## β-Si3N4 [P63/m, No. 176], complex formed by a silicon monovacancy and the oxygen interstitial
HSE06 results
remark: v_Si–O_i(+2) can rearrange into a lower defect; v_Si–O_i can rearrange into a lower defect
metastable charge-state transition level (+2/+1) referenced to the VBM: 1.60 eV
metastable charge-state transition level (+2/+1) under the CBM: 4.18 eV

## β-Ga2O3 [C2/m, No. 12], complex formed by a sulfur-on-oxygen substitution and a zirconium-on-gallium substitution
HSE06 results
metastable charge-state transition level (+4/+3) referenced to the VBM: 0.46 eV
metastable charge-state transition level (+4/+3) under the CBM: 3.72 eV
metastable charge-state transition level (+3/+2) referenced to the VBM: 1.80 eV
metastable charge-state transition level (+3/+2) under the CBM: 2.39 eV
metastable charge-state transition level (+2/+1) referenced to the VBM: 0.79 eV
metastable charge-state transition level (+2/+1) under the CBM: 3.40 eV

## rutile SnO2 [P42/mnm], N on O's site next to interstitial H
r²SCAN results
metastable charge-state transition level (+3/+2) referenced to the VBM: -0.61 eV

## monoclinic ZrO2 [P21/c, No. 14], complex formed by a carbon-on-oxygen substitution and a magnesium-on-zirconium substitution
r²SCAN results
metastable charge-state transition level (+4/+3) referenced to the VBM: 2.33 eV
metastable charge-state transition level (+3/+2) referenced to the VBM: 1.08 eV
metastable charge-state transition level (+2/+1) referenced to the VBM: 2.78 eV
metastable charge-state transition level (+1/0) referenced to the VBM: 2.65 eV
metastable charge-state transition level (0/-1) referenced to the VBM: 2.98 eV
metastable charge-state transition level (-1/-2) referenced to the VBM: 2.84 eV

## monoclinic HfO2 [P21/c], S on O's site next to interstitial N
r²SCAN results
remark: S_O–N_i(-3) may not be converged; S_O–N_i can rearrange into a lower defect; a level of S_O–N_i may be missing
metastable charge-state transition level (-2/-3) referenced to the VBM: 2.75 eV

## wurtzite GaN [P63mc], P on N's site next to interstitial N
HSE06 results
remark: P_N–N_i(+3) has rearranged away from the named sites
metastable charge-state transition level (+4/+3) referenced to the VBM: 0.15 eV
metastable charge-state transition level (+4/+3) under the CBM: 3.05 eV
metastable charge-state transition level (+3/+2) referenced to the VBM: 1.89 eV
metastable charge-state transition level (+3/+2) under the CBM: 1.31 eV

## C-type Sc2O3, complex formed by the hydrogen interstitial and the hydrogen interstitial
HSE06 results
metastable charge-state transition level (-1/-2) referenced to the VBM: 2.31 eV
metastable charge-state transition level (-1/-2) under the CBM: 3.38 eV

## AlN, complex formed by a magnesium-on-aluminum substitution and an aluminum monovacancy
HSE06 results
remark: Mg_Al–v_Al(+2) can rearrange into a lower defect; the host may rearrange around Mg_Al–v_Al(+2); Mg_Al–v_Al can rearrange into a lower defect
metastable charge-state transition level (+2/+1) referenced to the VBM: 0.39 eV
metastable charge-state transition level (+2/+1) under the CBM: 5.21 eV

## MgO, complex formed by a nitrogen-on-oxygen substitution and an oxygen monovacancy
r²SCAN results
remark: N_O–v_O(+5) may not be converged
metastable charge-state transition level (+5/+4) referenced to the VBM: -0.88 eV

## hexagonal La2O3, nitrogen-on-oxygen substitution
r²SCAN results
remark: the host may rearrange around N_O(+2)
metastable charge-state transition level (+2/+1) referenced to the VBM: 1.34 eV

## α-quartz SiO2, complex formed by a sulfur-on-oxygen substitution and a silicon monovacancy
HSE06 results
metastable charge-state transition level (-1/-2) referenced to the VBM: 5.26 eV
metastable charge-state transition level (-1/-2) under the CBM: 2.52 eV
metastable charge-state transition level (-2/-3) referenced to the VBM: 7.33 eV
metastable charge-state transition level (-2/-3) under the CBM: 0.45 eV

## hexagonal GeO2, complex formed by a phosphorus-on-germanium substitution and a germanium monovacancy
r²SCAN results
remark: P_Ge–v_Ge(-3) may not be converged; P_Ge–v_Ge can rearrange into a lower defect
metastable charge-state transition level (-2/-3) referenced to the VBM: 2.92 eV

## h-BN [P63/mmc, No. 194], aluminum-on-boron substitution
PBE0 results
remark: some electrons of Al_B(-2) may be the host's own
metastable charge-state transition level (-1/-2) referenced to the VBM: 5.53 eV

## zircon (ZrSiO4), phosphorus-on-silicon substitution
HSE06 results
remark: some electrons of P_Si(-3) may be the host's own
metastable charge-state transition level (-2/-3) referenced to the VBM: 5.42 eV
metastable charge-state transition level (-2/-3) under the CBM: 1.04 eV

## ZrHfO4 [Pc, No. 7], complex formed by a silicon-on-hafnium substitution and a strontium-on-hafnium substitution, compositionally ordered alloy
r²SCAN results
metastable charge-state transition level (-1/-2) referenced to the VBM: 0.68 eV